DFT results

Task: estimate the DFT (PBEsol) result for SrSF6 (C2/m).
Answer: unit cell volume 277.9 Å³ and number of atoms in the cell 16

Task: estimate the PBE+D3(BJ) result for HfSSe (C2/m, No. 12).
Answer: unit cell volume (12 atoms) 276.3 Å³

Task: estimate the DFT (PBEsol) result for ZnSiO3 (Ibam, No. 72).
Answer: unit cell volume 560.1 Å³, number of atoms in the cell 40 and volume per atom 14.00 Å³

Q: What does SevenNet-l3i5 (machine-learned potential) give for Hf2O (P-3m1, No. 164)?
A: The unit cell volume is 45.24 Å³ and the number of formula units Z is 1.